Zn<sub>2</sub>La<sub>6</sub>Ca in C2/m, no. 12 / DFT (r2SCAN) / calculated VBM–CBM gap 0.00 eV
BiAu<sub>2</sub>Mg<sub>2</sub> in P4/mbm, no. 127 / DFT (r2SCAN) / reflectance (λ = 450 nm) 74 % / reflectance (λ = 550 nm) 75 % / reflectance (λ = 633 nm) 72 % / reflectance (λ = 650 nm) 71 %
MgCo2As2O8 in Cmce, temperature: 300 / Boltzmann equation in PET-OMat, on a structure that the potential relaxed and DFT didn't / wave-like tunneling fraction of κ<sub>L</sub> at 300 K from the Boltzmann transport equation with a machine learning potential 7.00 % / τ<sub>4ph</sub>⁻¹/τ<sub>tot</sub>⁻¹ for heat-carrying phonons at T = 300 K (machine-learned potential, Boltzmann equation) 4.0 % / phonon mean free path at 50% cumulative lattice thermal conductivity at 300 K (BTE, machine-learning potential) 34.0 nm / κ<sub>ph</sub>(300 K) along a from Boltzmann transport with a machine-learned force field 6.45 W/mK / b-axis lattice thermal conductivity at 300 K (machine-learned interatomic potential, phonon BTE) 6.04 W/mK / c-axis phonon thermal conductivity κ<sub>ph</sub> at T = 300 K (Boltzmann transport equation, MLFF) 7.35 W/mK
a-Si<sub>0.4</sub>N<sub>0.4</sub>O<sub>0.2</sub>, thallium incorporated on the silicon site, mean over sites / hybrid DFT (HSE06) (remark: this method failed its lab check in oxides; a learned potential made the glass) / transition level ε(-1/0) measured from the VBM 0.82 eV / transition level ε(-1/0) measured down from the CBM 3.86 eV / transition level ε(-2/-1) measured from the VBM 3.53 eV / transition level ε(-2/-1) measured down from the CBM 1.16 eV
Ga<sub>4</sub>Pt<sub>3</sub>Ca in P4/mmm, no. 123 / DFT (r2SCAN) / bulk elastic modulus 117 GPa
MoSr<sub>3</sub>N<sub>4</sub> in Pbca, no. 61 / DFT (r2SCAN) / C11 132 GPa / C12 32.2 GPa / C13 47.0 GPa / C22 101 GPa / C23 47.5 GPa / C33 132 GPa
AlNiCo<sub>2</sub> in P4/mmm, no. 123, at 6 GPa / r2SCAN+SOC / density of states within about 0.2 eV of the Fermi energy 0.637 states/eV per atom / maximum atom-resolved spin moment 1.624 μB / maximum on-site orbital magnetic moment (absolute value) 0.066 μB
AlFe<sub>8</sub>Nb<sub>3</sub> in P3m1, no. 156 / DFT (r2SCAN) / average Bader volume of Nb 14.9 Å^3 / average Bader volume of Fe 13.1 Å^3 / average Bader volume of Al 10.8 Å^3
α-BeCl<sub>2</sub> in Ibam, no. 72, missing chlorine atom / hybrid DFT (HSE06) / transition level ε(0/+1) measured from the VBM 4.14 eV / transition level ε(0/+1) measured down from the CBM 3.71 eV / transition level ε(-1/0) measured from the VBM 5.85 eV / transition level ε(-1/0) measured down from the CBM 2.00 eV
In<sub>3</sub>Sc<sub>4</sub> in R-3, no. 148 / DFT (r2SCAN) / Sc-3d N(E<sub>F</sub>) per eV per Sc atom 1.16 / In-5s N(E<sub>F</sub>) per eV per In atom 0.016 / In-5p N(E<sub>F</sub>) per eV per In atom 0.24
NiEuSi<sub>2</sub> in Cmcm, no. 63 / DFT (r2SCAN) / formation energy -0.70 eV per atom
LiNaTeF<sub>6</sub> in P4<sub>2</sub>nm, no. 102 / DFT (r2SCAN) / Li–F nearest-neighbor distance 2.06 Å / Te–F nearest-neighbor distance 2.08 Å / Na–F nearest-neighbor distance 2.21 Å
AuFeZr<sub>4</sub> in P4/mcc, no. 124 / DFT (r2SCAN) / density of states at the Fermi energy including spin-orbit interaction 0.66 per eV per atom
MnRb<sub>2</sub>Cl<sub>6</sub> in Fm-3m, no. 225 / r2SCAN+U+rVV10 / energy above hull (E<sub>hull</sub>) 0.0 meV per atom / mass density 3.14 g/cm³
CdAg<sub>2</sub>SiSe<sub>3</sub>S in Cm, no. 8, valence-band holes / HSE06+SOC / max. power factor/τ (Seebeck magnitude ≥ 100 μV/K, T = 300 K) 9.6 ×10¹⁰ W/(m K² s)
GaCsTe<sub>2</sub> in I-42d, no. 122 / DFT (r2SCAN) / formation energy -0.85 eV per atom